| compound | symmetry | theory | result |
|---|---|---|---|
| Cs4HFCl2 | Cmmm | DFT (PBE) | volume of the conventional unit cell (16 atoms) 552.8 Å³ |
| Pt | Fm-3m | r2SCAN+rVV10 | volume of the conventional unit cell (4 atoms) 60.87 Å³ |
| FeNi$_2$Te$_4$ | C2/m | PET-OMat-S (machine-learned potential) | volume of the conventional unit cell 281.9 Å³; number of formula units Z 2 |
| Sr2Be2TiO6 | R-3m | r2SCAN meta-GGA | volume of the conventional unit cell (hexagonal axes, Z = 3) 377.8 Å³; volume per atom 11.45 Å³ |
| A15 Zr$_3$Au | Pm$\bar{3}$n | rVV10 | volume of the conventional unit cell (Z = 2) 171.9 Å³ |
| Sr$_3$InO | P6$_3$/mmc | r2SCAN+rVV10 | volume of the conventional unit cell 286.7 Å³; number of formula units Z 2 |
| ZnGa$_4$As$_4$S | R3m | HSE06 hybrid DFT | volume of the conventional unit cell (hexagonal axes) 673.8 Å³; number of atoms in the cell 30 |
| Cu$_2$GeTe$_3$ | Imm2 | HISS | volume of the conventional unit cell 320.8 Å³; number of formula units Z 2 |
| SnCGe$_2$ | P$\bar{4}$m2 | DFT (PBEsol) | volume of the conventional unit cell (4 atoms) 76.82 Å³ |
| WNbS$_2$Se$_2$ | Amm2 | BEEF-vdW | volume of the conventional unit cell (Z = 2) 258.4 Å³ |
| TiSiO$_4$ | F$\bar{4}$3m | DFT (PBEsol) | volume of the conventional unit cell 493.0 Å³; number of formula units Z 4 |
| SrZnO$_2$ | P3$_1$21 | DFT (PBEsol) | volume of the conventional unit cell (12 atoms) 179.7 Å³ |
| AgInSn | I4mm | HSE06 hybrid DFT | volume of the conventional unit cell 139.3 Å³; number of atoms in the cell 6 |
| Mn$_2$Ti$_2$Sb$_2$O$_{11}$ | C2/m | PBE+U | volume of the conventional unit cell (34 atoms) 409.7 Å³; volume per atom 12.05 Å³ |
| YAuZn | Pnma | DFT (PBEsol) | volume of the conventional unit cell (Z = 4) 236.6 Å³ |
| ordered Sn$_{0.5}$Si$_{0.5}$ | I2$_1$2$_1$2$_1$ | PET-OMat-S (machine-learned potential) | volume of the conventional unit cell (16 atoms) 440.9 Å³; volume per atom 27.55 Å³ |
| YBiO$_2$(TeO$_3$) | Cm | r2SCANh | volume of the conventional unit cell (16 atoms) 243.5 Å³; volume per atom 15.22 Å³ |
| GeScBiTe$_4$ | F222 | DFT (PBEsol) | volume of the conventional unit cell 859.1 Å³; number of formula units Z 4 |
| Li$_2$Ba$_2$Mg$_2$Al$_2$GeSiN$_8$ | C2 | r2SCAN meta-GGA | volume of the conventional unit cell 908.6 Å³; number of formula units Z 4 |
| RbSc3Th2Se6 | P-3m1 | r2SCAN meta-GGA | volume of the conventional unit cell 293.8 Å³; number of atoms in the cell 12 |
| Mo$_6$SnSi | P4/mmm | r2SCAN meta-GGA | volume of the conventional unit cell 125.4 Å³; number of formula units Z 1 |
| BaPt$_3$In$_2$ | P6/mmm | r2SCAN meta-GGA | volume of the conventional unit cell 137.0 Å³; number of formula units Z 1 |
| Ir2CoNiRh2Al8 | Imm2 | r2SCAN meta-GGA | volume of the conventional unit cell (28 atoms) 397.0 Å³ |
| VPtSi | F$\bar{4}$3m | r2SCAN meta-GGA | volume of the conventional unit cell (Z = 4) 195.4 Å³ |